Simulation summary

- Ba<sub>2</sub>TaMoO<sub>6</sub> (space group P4/mmm): HSE max. atomic moment 1.46 μB, saturation magnetic polarisation J<sub>s</sub> 0.00 T, lowest energy among non-FM spin configurations, referenced to FM -301 meV per magnetic atom
- ScZrMnNi3 (space group R3m): r²SCAN max. atomic moment 3.14 μB, saturation magnetic polarisation J<sub>s</sub> 0.42 T, modulus of the electron spin polarization P(E<sub>F</sub>) 2 %, lowest energy among non-FM spin configurations, referenced to FM 62 meV per magnetic atom
- Cs<sub>2</sub>NaMn<sub>3</sub>P<sub>3</sub> (space group P4/nmm): r²SCAN+rVV10 max. atomic moment 3.82 μB, saturation magnetic polarisation J<sub>s</sub> 0.00 T, lowest energy among non-FM spin configurations, referenced to FM -485 meV per magnetic atom
- Sr3BiCrTc3O12 (space group R3): r²SCAN+U max. atomic moment 2.31 μB, saturation magnetic polarisation J<sub>s</sub> 0.00 T
- Eu<sub>2</sub>BN<sub>2</sub>Br (space group Pnnm): r²SCAN max. atomic moment 6.68 μB, saturation magnetic polarisation J<sub>s</sub> 1.31 T, lowest energy among non-FM spin configurations, referenced to FM 4 meV per magnetic atom
- TaMnGe (space group Pnma): r²SCAN max. atomic moment 2.50 μB, saturation magnetic polarisation J<sub>s</sub> 0.57 T, modulus of the electron spin polarization P(E<sub>F</sub>) 16 %, lowest energy among non-FM spin configurations, referenced to FM 25 meV per magnetic atom
- FeAu<sub>3</sub>Cl<sub>6</sub> (space group R-3): r²SCAN+U+rVV10 max. atomic moment 4.02 μB, saturation magnetic polarisation J<sub>s</sub> 0.00 T, lowest energy among non-FM spin configurations, referenced to FM -4.9 meV per magnetic atom
- Tl<sub>2</sub>CuNiCl<sub>6</sub> (space group P4/mmm): r²SCAN max. atomic moment 1.46 μB, saturation magnetic polarisation J<sub>s</sub> 0.00 T, modulus of the electron spin polarization P(E<sub>F</sub>) 0.0 %, lowest energy among non-FM spin configurations, referenced to FM -73 meV per magnetic atom
- KMn<sub>3</sub>O<sub>6</sub> (space group P2<sub>1</sub>/c): r²SCAN+U max. atomic moment 3.24 μB, saturation magnetic polarisation J<sub>s</sub> 0.25 T, lowest energy among non-FM spin configurations, referenced to FM -2 meV per magnetic atom
- RbScCl<sub>3</sub> (space group P6<sub>3</sub>/mmc): r²SCAN max. atomic moment 0.12 μB, saturation magnetic polarisation J<sub>s</sub> 0.02 T, modulus of the electron spin polarization P(E<sub>F</sub>) 57 %
- NiRh<sub>3</sub>Al<sub>3</sub> (space group R-3): r²SCAN max. atomic moment 0.66 μB, saturation magnetic polarisation J<sub>s</sub> 0.00 T, modulus of the electron spin polarization P(E<sub>F</sub>) 0.0 %, lowest energy among non-FM spin configurations, referenced to FM -5 meV per magnetic atom
- Li2CrNbO4 (space group P63/mmc): r²SCAN max. atomic moment 2.38 μB, saturation magnetic polarisation J<sub>s</sub> 0.00 T, lowest energy among non-FM spin configurations, referenced to FM -57.9 meV per magnetic atom
- BaLa<sub>2</sub>CoS<sub>5</sub> (space group I4/mcm): r²SCAN max. atomic moment 2.26 μB, saturation magnetic polarisation J<sub>s</sub> 0.00 T, lowest energy among non-FM spin configurations, referenced to FM -12 meV per magnetic atom
- AgOsO<sub>3</sub> (space group R-3c): r²SCAN max. atomic moment 1.02 μB, saturation magnetic polarisation J<sub>s</sub> 0.00 T
- MnCrBr4 (space group Fdd2, #43): r²SCAN+U+rVV10 max. atomic moment 4.54 μB, saturation magnetic polarisation J<sub>s</sub> 0.29 T, lowest energy among non-FM spin configurations, referenced to FM -9 meV per magnetic atom
- W2Mn3B5 (space group Amm2): r²SCAN max. atomic moment 2.58 μB, saturation magnetic polarisation J<sub>s</sub> 0.28 T, modulus of the electron spin polarization P(E<sub>F</sub>) 17 %, lowest energy among non-FM spin configurations, referenced to FM -28 meV per magnetic atom